First-principles data

We ran MACE-MPA-0 (machine-learned potential) on Sb3SeTe2Y6 (C2/m) and found that its cell volume is 690.2 Å³ and its number of formula units Z is 2.
When Ge2Si2TaW (Amm2) is calculated with r2SCAN+SOC, the volume of the conventional unit cell is 176.8 Å³ and the number of formula units Z is 2.